Computed values

At the r2SCAN+U level, triclinic Li2Ni2Mo3O12 (space group P-1, #2) shows a volume of the unit cell of 504.3 Å³ and a number of formula units Z of 2.
According to HSE06 hybrid DFT, monoclinic GaAl3N3P (space group Cm, #8) has a unit cell volume (Z = 2) of 205.0 Å³.